Computed values

Compound	Space group	System	Theory	Result
monoclinic Sc8RuCu2	C2/m	-	DFT (r2SCAN)	real dielectric function ε_1(633 nm) 2.2; Im(ε) at 633 nm 19
orthorhombic Cu8O8(NO3)	Fmm2	-	DFT (r2SCAN)	total magnetic moment per atom 0.05 Bohr magnetons per atom
orthorhombic Ag7Al3	Pmmn	-	DFT (r2SCAN)	K_0 109 GPa
triclinic C7H7ClN2S	P-1	-	r²SCAN+rVV10	n(S 3p) per atom summed over filled states 4.4; VBM-referenced center of mass of the occupied S 3p partial DOS -1.12 eV; n(Cl 3p) per atom summed over filled states 5.1; VBM-referenced center of mass of the occupied Cl 3p partial DOS -3.48 eV
monoclinic KCaCrO4F	C2/c	-	DFT (r2SCAN)	formation energy with respect to competing phases 33 meV atom⁻¹
rhombohedral Ni3AuBi8	R-3	-	DFT (r2SCAN)	unscreened Drude plasma frequency ħω_p 3.83 eV; lowest bare plasma energy over all polarisations 3.78 eV; lowest plasmon frequency 15.35 eV; plasmonic quality factor −ε_1/ε_2 at 633 nm 0.43; solar absorptance of an opaque sample 29 %; daylight transmittance of a 10 nm film 14 %
orthorhombic MgZr3Pt2CuAl2	Amm2	-	DFT (r2SCAN)	density of states within about 0.2 eV of the Fermi energy 0.344 states/eV per atom
orthorhombic Hf2TiNi4Ge4	Immm	ε_[010] = +0.8%, uniaxial	r²SCAN+rVV10	volume per atom 14.3 Å³ per atom
KBO2	R-3c	-	DFT (r2SCAN)	B/G 2.43; longitudinal sound velocity 4.92 km/s; transverse acoustic velocity 2.54 km/s; Debye sound velocity v_D 2.84 km/s; Debye temperature (Θ_D) 350 K; theoretical minimum κ_L 0.95 W/(m K)
WSi	P4/nmm	-	DFT (r2SCAN)	K_0 257 GPa
Rb3KTl2I6	C2/m	-	r²SCAN+rVV10	n(Tl 6p) per atom summed over filled states 0.9; n(I 5p) per atom summed over filled states 5.6; VBM-referenced center of mass of the occupied I 5p partial DOS -0.98 eV
Cu3Zn	Imm2	-	DFT (r2SCAN)	unscreened Drude plasma frequency ħω_p 8.25 eV; lowest bare plasma energy over all polarisations 8.04 eV; lowest plasmon frequency 12.84 eV; plasmonic quality factor −ε_1/ε_2 at 633 nm 2.0; solar absorptance of an opaque sample 20 %; daylight transmittance of a 10 nm film 34 %
cubic BaSrZnWO6	F-43m	gap: HSE06	the Bethe-Salpeter equation (on r²SCAN's bands, from HSE06's gap)	first optically allowed excitonic transition energy (using the HSE06 bandgap) 3.84 eV
CaPdRuGe2	I-4m2	-	DFT (r2SCAN)	density of states within about 0.2 eV of the Fermi energy 0.320 states/eV per atom
LaNiO2(O2)	P-1	at 600 K	r²SCAN+U	frequency at which the normalised accumulated lattice thermal conductivity reaches 50% 71 cm^-1; frequency at which the normalised accumulated lattice thermal conductivity reaches 90% 269 cm^-1
tetragonal Y5IrZn4	P4/mmm	-	DFT (r2SCAN)	elastic shear modulus 37.6 GPa; E 96.7 GPa; ν 0.28; crystallographic density D_x 6.77 g/cm^3; bulk modulus 74.7 GPa; universal anisotropic index 0.59
LiCaPaS4	Imma	-	hybrid DFT (HSE06)	calculated band gap E_g 2.81 eV
monoclinic SrCuIn	C2/m	-	DFT (r2SCAN)	product of resistivity and electron mean free path along the least favourable axis 32.9 ×10⁻¹⁶ Ω m²
orthorhombic europium monosilicide (EuSi)	Cmcm	-	DFT (r2SCAN)	product of resistivity and electron mean free path along the least favourable axis 37.9 ×10⁻¹⁶ Ω m²; current spin polarization 7 %
Tm6PuO12	R-3	-	DFT (r2SCAN)	hole effective density of states (Nv) at room temperature 7e+20 cm^-3; separation of the two highest valence bands in the VBM spin channel 0.60 eV; absolute energy difference between the majority- and minority-spin VBMs 0.74 eV
monoclinic Ca2(C2)(CN2)	C2/m	-	DFT (PBEsol)	total magnetic moment per atom 0.00 Bohr magnetons per atom
tetragonal MgIr2Ge2	P4/nmm	-	DFT (r2SCAN)	DOS at E_F with SOC 0.30 per eV per atom
rhombohedral Mg4AgZn3	R-3m	-	DFT (r2SCAN)	K_0 61 GPa
cubic Ba2IrO6 (111)	Fm-3m	14.0 Å thick	DFT (r2SCAN)	specific surface energy 0.35 J/m²